{"formula": "AgMg2Ni", "sg": "P4/mmm", "xc": "r²SCAN", "local magnetic moment on Ni [μ_B]": 0.29}
{"formula": "AmH6Ir", "sg": "R-3m", "xc": "r²SCAN", "local magnetic moment on Am [μ_B]": 5.71}
{"formula": "CeNpSSe2", "sg": "Cmcm", "xc": "r²SCAN+rVV10", "local magnetic moment on Ce [μ_B]": 1.02, "local magnetic moment on Np [μ_B]": 3.59, "local magnetic moment on Se [μ_B]": -0.05}
{"formula": "Pu3S8Tl4U", "sg": "R-3m", "xc": "r²SCAN+rVV10", "local magnetic moment on U [μ_B]": 2.39, "local magnetic moment on Pu [μ_B]": 4.78}
{"formula": "C16H12CuN8", "sg": "C2/c", "xc": "r²SCAN+rVV10", "local magnetic moment on Cu [μ_B]": 0.68}
{"formula": "F12Fr2RbV3", "sg": "R-3", "xc": "r²SCAN+U", "local magnetic moment on V [μ_B]": 1.51}
{"formula": "FeRuY", "sg": "Imma", "xc": "r²SCAN", "local magnetic moment on Y [μ_B]": -0.31, "local magnetic moment on Fe [μ_B]": 2.84, "local magnetic moment on Ru [μ_B]": 0.66}
{"formula": "CuIn2S2Se2", "sg": "C2", "xc": "r²SCAN+rVV10", "local magnetic moment on Cu [μ_B]": 0.19, "local magnetic moment on Se [μ_B]": 0.07, "local magnetic moment on S [μ_B]": 0.04}